With dielectric-dependent PBE0, we obtain for a film of Al₀.₉Si₀.₁O₁.₅₅ on SiGe (remark: a learned potential made the glass; this method failed its lab check) a calculated insulator gap of 7.500 eV. Calculations on a film of BeSrO₂ on 4H-SiC with dielectric-dependent PBE0 (remark: a learned potential made the glass) yield a calculated insulator gap of 5.643 eV. Calculations on amorphous Er0.7Si0.3O1.65 on monolayer WS2 with dielectric-dependent PBE0 (remark: a learned potential made the glass; this method failed its lab check; 4f levels left out) yield a calculated insulator gap of 6.481 eV. Calculations on a film of Hf₀.₈Si₀.₂O₂ on Si₃Ge with dielectric-dependent PBE0 (remark: a learned potential made the glass; this method failed its lab check) yield a calculated insulator gap of 6.599 eV.